Simulation summary

Formula & Space group & Case & Theory & Remark & Sommerfeld parameter γ [mJ/(mol K²)] \\
\hline
tetragonal chromium disilicide (CrSi2) & P4/mmm & - & PBEsol+DMFT & not the ground state & 20.715 \\
trigonal TaNbVN$_3$ & P3m1 & - & PBEsol+DMFT & - & 0.966 \\
cubic MgPtNiAl & F-43m & - & PBEsol+DMFT & - & 5.364 \\
hexagonal Co$_3$Si & P6$_3$/mmc & ε_[0001] = -2.4%, uniaxial & PBEsol+DMFT & - & 18.900 \\
LaMoAl4 & Pmma & on the lattice of LaFeAl4 & PBEsol+DMFT & - & 13.482 \\
tetragonal AgCu$_2$InS$_4$ & I-42m & at the lattice parameters of AgCu$_2$GaS$_4$ & PBEsol+DMFT & - & 15.888 \\
Ru2O5 & C2/m & (100) surface, 7.7 Å film & PBEsol+DMFT & - & 15.603 \\
tetragonal V$_4$Fe$_5$Ge & P4/mmm & - & PBEsol+DMFT & - & 115.2 \\
orthorhombic dicalcium ruthenate (Ca2RuO4) & Cmce & external pressure of 8 GPa & PBEsol+DMFT & - & 47.712 \\
tetragonal CaPdPtGa$_2$ & I-4m2 & - & PBEsol+DMFT & - & 5.535 \\
tetragonal SrNiGaGe$_2$ & I4mm & - & PBEsol+DMFT & - & 3.570 \\
rhombohedral La$_2$NiSi & R3m & - & PBEsol+DMFT & - & 7.528 \\
hexagonal Zr$_2$NiBiP & P6$_3$/mmc & - & PBEsol+DMFT & - & 11.465 \\
cubic Laves phase TaCr$_2$ & - & - & PBEsol+DMFT & - & 8.178 \\
hexagonal niobium monosulfide (NbS) & P-6m2 & (10-10) in-plane biaxial strain of -1% & PBEsol+DMFT & - & 3.598 \\
tetragonal CoPtNi$_2$Al$_2$ & P4mm & - & PBEsol+DMFT & - & 22.404 \\
orthorhombic LaTi$_2$Ir$_2$ & Fmmm & - & PBEsol+DMFT & - & 13.990 \\
orthorhombic Nb$_2$Fe$_7$ & Fmmm & - & PBEsol+DMFT & - & 116.46 \\
rhombohedral TiTa$_2$VC$_3$ & R3m & - & PBEsol+DMFT & - & 14.357 \\
tetragonal SrRhNiBiSb & P4/nmm & sheared by +2.25% between the [100] and [001] axes & PBEsol+DMFT & - & 8.835 \\
tetragonal CoAl$_2$ & P4/mmm & - & PBEsol+DMFT & - & 4.362 \\
Ta4CoGe & I422 & - & PBEsol+DMFT & - & 15.354 \\
trigonal TaNb$_6$WC$_4$ & P3m1 & (0001) in-plane biaxial strain of +1% & PBEsol+DMFT & - & 10.57 \\
tetragonal ZrRuCoGe & P4$_2$/mmc & - & PBEsol+DMFT & - & 19.276 \\
rhombohedral PtNi$_3$S$_6$ & R3 & - & PBEsol+DMFT & - & 15.50 \\
tetragonal ZrCo$_2$P$_2$(1 0 0) & I4/mmm & film 5.5 angstroms in thickness & PBEsol+DMFT & - & 11.580 \\
cubic TiNbZn$_4$ & F-43m & - & PBEsol+DMFT & - & 22.398 \\
monoclinic Y$_2$Ni$_2$Cu$_3$ & C2/m & - & PBEsol+DMFT & - & 10.269 \\
tetragonal CoNiCu & P4/nmm & - & PBEsol+DMFT & - & 33.54 \\
orthorhombic WMo$_2$O$_6$ & C222 & - & PBEsol+DMFT & - & 23.598 \\
NbMoAs4 & P2/c & 2 + 2 superlattice & PBEsol+DMFT & - & 8.358 \\
rhombohedral Co$_2$CuAl$_4$ & R-3m & - & PBEsol+DMFT & - & 6.531 \\